Simulation summary

## tetragonal Ca3AuIn2 (space group #123)
r²SCAN results
optical reflectivity R at 450 nm: 50 %
optical reflectivity R at 550 nm: 55 %
optical reflectivity R at 633 nm: 68 %
optical reflectivity R at 650 nm: 70 %

## (100) tetragonal MoRu4Al3 surface (space group #139), 10.6 Å slab
HISS results
calculated band gap: 0.0 eV

## Sr2Au3Al4Sn (space group P-4m2)
r²SCAN results
elastic constant C11: 125 GPa
elastic constant C12: 38.6 GPa
elastic constant C13: 62.0 GPa
elastic constant C33: 116 GPa
elastic constant C44: 33.0 GPa
elastic constant C66: 26.5 GPa

## (111) cubic EuB6 surface (space group #221), 3 B termination above Eu
r²SCAN results
surface energy: 2.0 J/m^2

## orthorhombic MnP (space group Pnma)
r²SCAN results
plasma energy: 2.59 eV
RMS Fermi velocity: 2.61 ×10⁵ m/s
λ × ρ0: 20.1 ×10⁻¹⁶ Ω m²
minimum plasma frequency: 2.38 eV
maximum plasma energy ħω_p: 2.83 eV
resistivity scaling figure of merit ρλ for the best axis: 17.9 ×10⁻¹⁶ Ω m²

## SnSi6CGe6 (space group Cm)
TASK results
D(E) averaged from about 0.4 eV below to about 0.4 eV above EF: 0.055 states/eV per atom

## hexagonal ordered Sc2Sn0.5Ge0.5C (space group #187)
r²SCAN results
main component Vzz of the EFG tensor at Sn: -37.9 ×10²¹ V/m²
ηQ(Sn): 0.00
main component Vzz of the EFG tensor at Ge: -26.1 ×10²¹ V/m²
ηQ(Ge): 0.00
absolute value of eQV_zz/h at the germanium nucleus: 124 MHz
highest-frequency Ge NQR line: 20.6 MHz

## olivine-type Mg2SnS4, antimony incorporated on the tin sublattice, at the chemical potential limit most favorable to the defect
r2SCAN with HSE06 band edges results
defect formation energy at the valence band maximum (q = +1): -0.95 eV
defect formation energy at the valence band maximum (q = 0): 0.97 eV
defect formation energy at the valence band maximum (q = -1): 3.23 eV

## orthorhombic BaRh2AsP (space group #63)
r²SCAN results
bulk modulus K: 86 GPa

## tetragonal LaPdAuSn2 (space group #119)
r²SCAN results
optical reflectivity R at 450 nm: 43 %
optical reflectivity R at 550 nm: 49 %
optical reflectivity R at 633 nm: 51 %
optical reflectivity R at 650 nm: 51 %

## MoMn2Ni9 (space group P4/mmm)
r²SCAN results
G: 104 GPa
E: 266 GPa
Poisson ratio: 0.28
ρ: 8.95 g/cm³
bulk modulus under hydrostatic loading: 206 GPa
universal anisotropic index: 0.77

## Te in place of Ge or Si at the interface of NiSi0.5Ge0.5(010) on Si0.5Ge0.5(001), 1.62×10¹⁴ per cm²
r²SCAN results
remark: a nearly equal site gives another shift; a lone dopant may differ; an idealized interface; this method failed its lab check
total energy with the impurity replacing Si in the first atomic layer of Si0.5Ge0.5 minus that with it at the main interface site: 0.28 eV
total energy with the impurity replacing Ge in the first atomic layer of Si0.5Ge0.5 minus that with it at the main interface site: 0.00 eV
relative energy (Ge site in bulk-like NiSi0.5Ge0.5 vs. main interface site): 0.69 eV

## monoclinic Y2NiSn3 (space group #8)
r²SCAN results
remark: metallic, and in good metals electrons carry most of the heat
Pugh's ductility index (B/G): 2.42
longitudinal sound velocity vL: 4.14 km s⁻¹
transverse elastic wave velocity vt: 2.14 km s⁻¹
Debye sound velocity vD: 2.40 km s⁻¹
T_Debye: 250 K
κL,min: 0.58 W/m-K

## Ga2SbP (space group I-42d), electrons
r2SCAN+SOC results
(PF/τ)_max (600 K, abs(S) ≥ 100 μV/K): 70 ×10¹⁰ W/(m K² s)

## amorphous Ge40Te34Se26
r2SCAN+rVV10 results
remark: a learned potential made the glass
mass density: 5.012 g/cm³
E: 21.897 GPa
mean coordination number ⟨r⟩: 2.810
average bond length: 2.563 angstrom
formation energy per atom: -0.039 eV per atom

## (100) orthorhombic ordered Hg0.2Zn0.8S0.2Te0.8 surface (space group #44), 4.3 Å slab
HSE results
E_vac − E_CBM: 3.0 eV

## orthorhombic Ra3SrS4 (space group #65)
GGA-PBEsol results
hole effective mass mh* harmonically averaged over directions: 0.635 m_e
arithmetic mean of the Voigt and Reuss shear moduli: 24.75 GPa
Young's modulus E in the Hill approximation: 62.68 GPa
Poisson's ratio (Voigt–Reuss–Hill average): 0.266
longitudinal sound speed in the polycrystalline material: 3.702 km s⁻¹

## tetragonal Nb4NiB (space group #124)
r²SCAN results
bulk modulus K: 213 GPa

## Sr3In (space group P4/mmm)
HSE results
calculated band gap: 0.0 eV

## orthorhombic Sr3Hg2Sn2 (space group #71)
PET-MAD-S 1.6 (machine-learned potential) results
remark: without LO-TO splitting
top zone-centre optical mode: 139 cm^-1

## tetragonal La2Rh5Zn2In (space group #127)
r²SCAN results
imaginary part of the interband dielectric function at 0.5 eV: 64
imaginary part of the interband dielectric function at 0.75 eV: 35
imaginary part of the interband dielectric function at 1 eV: 22
imaginary part of the interband dielectric function at 1.25 eV: 24
imaginary part of the interband dielectric function at 1.5 eV: 25
imaginary part of the interband dielectric function at 2 eV: 17

## (001) monoclinic HgNiMn2O6 surface (space group #12)
r2SCAN+U results
surface energy: 0.7 J/m^2

## monoclinic RbCaTiBr6 (space group #15)
r2SCAN+U+rVV10 results
Curie transition temperature: 0.53 K
mean-field estimate of the ordering temperature: 1.0 K
Weiss constant θ: 1.0 K
width of the magnon spectrum: 1.4 meV

## tetragonal ordered AgI0.75Br0.25 (space group #121)
r2SCAN+rVV10 shifted to the HSE06 gap results
long-wavelength limit of the optical refractive index n∞: 2.11
high-frequency dielectric constant: 4.46
optical constant n at 589 nm: 2.23
long-wavelength refractive-index anisotropy: 0.001
birefringence (λ = 589 nm): 0.002
threshold energy for direct absorption of 1 per micrometer: 2.46 eV

## trigonal K3HCl2 (space group #164), ε_[11-20] = +0.75%, uniaxial
HSE results
calculated band gap: 4.7 eV

## Zn2HfF8 (space group C2/m)
r²SCAN results
avg. Bader charge (Zn): 1.55 e
avg. Bader charge (Hf): 2.93 e
avg. Bader charge (F): -0.75 e

## tetragonal V3Ru2Rh (space group #123)
r²SCAN results
magnetic moment per atom: 0.6 μB/atom

## tetragonal URh2Pb2 (space group #139)
HISS results
D(E) averaged from about 0.4 eV below to about 0.4 eV above EF: 0.332 states/eV per atom
max. atomic spin moment ms: 2.964 Bohr magnetons

## interface of GaSb with InxAl1−xSb (x = 0.125), strained to GaSb (001)
HSE06+SOC results
conduction band offset (In0.125Al0.875Sb relative to GaSb): 0.429 eV
valence band offset (GaSb relative to In0.125Al0.875Sb): 0.334 eV
calculated energy gap of GaSb: 0.589 eV
calculated energy gap of In0.125Al0.875Sb: 1.352 eV

## hexagonal BaCl2
r2SCAN+rVV10 results
u_rms,∥c(Ba, 298 K): 0.120 angstrom
rms thermal displacement of Ba atoms normal to the c axis at 298 K: 0.117 angstrom
u_rms,∥c(Cl, 298 K): 0.132 angstrom
rms thermal displacement of Cl atoms normal to the c axis at 298 K: 0.131 angstrom

## (100) monoclinic Au6Ag2Zn3 surface (space group #12), 13.9 Å slab
r²SCAN results
D(E) averaged from about 0.2 eV below to about 0.2 eV above EF: 0.299 states/eV per atom

## cubic Sr (space group #229), under biaxial strain of -0.75% in the (111) plane
r²SCAN results
D(E) averaged from about 0.2 eV below to about 0.2 eV above EF: 1.505 states/eV per atom
average electron speed at the Fermi level: 2.820 10⁵ m/s
energy relative to the unstrained structure: 0.667 meV atom⁻¹
average in-plane stress (σxx + σyy)/2 (tensile > 0): -0.224 GPa